Calculated properties

Au2Pd8Te (C2/m) by r2SCAN → Pd 4d projected DOS at the Fermi level (states/eV per Pd atom) 0.52, Au 5d projected DOS at the Fermi level (states/eV per Au atom) 0.16, Te 5s projected DOS at the Fermi level (states/eV per Te atom) 0.10, Te 5p projected DOS at the Fermi level (states/eV per Te atom) 0.49
ErHg3 (P63/mmc) by r2SCAN → Er 5d projected DOS at the Fermi level (states/eV per Er atom) 0.98, Hg 5d projected DOS at the Fermi level (states/eV per Hg atom) 0.020